First-principles data

r2SCAN+U predicts that neutral V_Sn in Sn5Ni5Na9O19 (space group No. 1) has a change in net spin moment caused by a single vacancy of 0.00 μB. r2SCAN gives Ba2ScCmO6 (space group No. 225) a total magnetic moment of 5 μB per formula unit, a magnetisation μ_0M of 0.38 T and a spin polarization at the Fermi level of 100 %. HSE06 gives W2SSeTe2 (space group P3m1) a theoretical bandgap of 0.59 eV. r2SCAN gives 2H-SiC (space group P63mc) (-0.8% uniaxial strain along [1-100]) a theoretical bandgap of 2.58 eV. Experimentally, unstrained SiC (2H, P63mc) has a band gap of 3.2 eV. HSE06+SOC gives conduction-band electrons in Cd7HgTe8 (space group No. 216) a Seebeck coefficient (1e+18 cm⁻³ doping, 600 K) of -277 μV K⁻¹ and a Seebeck coefficient (1e+19 cm⁻³ doping, 600 K) of -114 μV K⁻¹. r2SCAN gives InBr2I (space group No. 12) (remark: doubtful: it includes the strain energy of another functional's geometry) an E_form of -0.55 eV per atom. r2SCAN gives AlPd5Ta (space group No. 123) a stiffness coefficient c11 of 266 GPa, a stiffness coefficient c12 of 148 GPa, a stiffness coefficient c13 of 143 GPa, a stiffness coefficient c33 of 252 GPa, a stiffness coefficient c44 of 89.9 GPa and a stiffness coefficient c66 of 88.7 GPa. PET-MAD-S 1.6 (machine-learned potential) predicts that In3NAs2 (space group P3m1) (+1% biaxial strain in the (10-10) plane) has a strain energy E_s of 1.939 meV atom⁻¹ and an average in-plane stress (σ_xx + σ_yy)/2 (tensile > 0) of 1.231 GPa. r2SCAN predicts that Pt2CeB (space group No. 180) has a n(B 2p) per atom summed over filled states of 2.5 and a B 2p-band center vs. E_F (occupied states) of -4.43 eV. r2SCAN+rVV10 gives amorphous Al36Na31Si17Zr16 oxide (remark: a learned potential made the glass) a dens. of 3.09 g/cc. r2SCAN+rVV10 predicts that ScBiS2 (space group No. 166) has a theoretical bandgap of 0.00 eV. r2SCAN+SOC gives C20H28Na2O26Zn (space group No. 12) a spin splitting ΔE_VB of 0.00 meV, a valence-band linear Rashba/Dresselhaus spin-splitting coefficient of 0.00 eV Å, a CB spin splitting of 0.00 meV and a coefficient α of the linear-in-k spin splitting in the conduction band of 0.00 eV Å. r2SCAN gives GaZnGd (space group No. 194) a highest magnetic moment on any atom of 7.20 μB, a magnetisation μ_0M of 1.41 T, an absolute DOS spin polarization at E_F of 1 % and an energy gain of the FM state over the most stable alternative spin configuration of 11 meV per magnetic atom. r2SCAN predicts that Ga3AgPd4Sr2 (space group No. 115) has a n(Pd 4d) per atom summed over filled states of 9.4, a Pd 4d-band center vs. E_F (occupied states) of -3.20 eV, a n(Ag 4d) per atom summed over filled states of 9.8, an Ag 4d-band center vs. E_F (occupied states) of -4.89 eV, a n(Ga 4s) per atom summed over filled states of 1.4 and a Ga 4s-band center vs. E_F (occupied states) of -6.48 eV. r2SCAN predicts that CuRh2Hf3 (space group No. 123) has a shortest Hf–Cu bond length of 2.80 Å and a shortest Hf–Rh bond length of 2.81 Å. r2SCAN+rVV10 with HSE06 band edges predicts that K_i in CsK2Sb (potassium cesium antimonide) (space group No. 225) (in the growth environment that most promotes this defect) has a formation energy ΔE_f with the Fermi level at the center of the bandgap of 1.93 eV. r2SCAN gives delafossite copper indium oxide a mass per unit volume of 6.39 g/cc, an E_hull (compound itself excluded from the hull) of 21 meV atom⁻¹ and an atomisation energy per atom of 4.32 eV per atom. r2SCAN gives the Mössbauer hyperfine parameters of 99Ru in Ru4BaAs12 (space group No. 204) a Ru Mössbauer shift δ (w.r.t. Ru metal) of -0.41 mm/s, an electric quadrupole interaction parameter eQV_zz for ruthenium of 0.45 mm/s, a ruthenium electric field gradient (V_zz) of 5.80 ×10²¹ V/m² and a η of the EFG at Ru of 0.00. r2SCAN+SOC gives NiCoFeMo (space group No. 119) a Fe orbital magnetic moment (spin quantization axis along c) of 0.052 μB, a Co orbital magnetic moment (spin quantization axis along c) of 0.042 μB and a Ni orbital magnetic moment (spin quantization axis along c) of 0.014 μB. r2SCAN with HSE06 band edges gives interstitial O in IrV3O9 (space group C2/c) (remark: further charges may be stable) an ε(1−/2−) − E_v of 0.47 eV and an E_c − ε(1−/2−) of 1.20 eV. r2SCAN predicts that Ba2LaAg5S6 (space group C2/m) has an Ag a-axis RMS displacement at 298 K of 0.161 Å, an rms displacement of Ag along the b axis at 298 K of 0.155 Å, a √⟨u_c²⟩ of Ag at 298 K of 0.123 Å, a Ba a-axis RMS displacement at 298 K of 0.106 Å, an rms displacement of Ba along the b axis at 298 K of 0.096 Å and a √⟨u_c²⟩ of Ba at 298 K of 0.112 Å. r2SCAN predicts that AuTa14S2 (space group No. 148) has a L* (CIELAB colour) of 79, a CIELAB a* of 1, a b* value of 2 and a chroma C* of 2. HSE06 gives AgV2P4O14 (space group No. 2) a magnitude of the largest V magnetic moment within atomic spheres of 1.53 μB. r2SCAN+rVV10 predicts that C18H13BF2N2O3 (space group No. 2) has an energy offset between the first and second valence bands of 0.00 eV.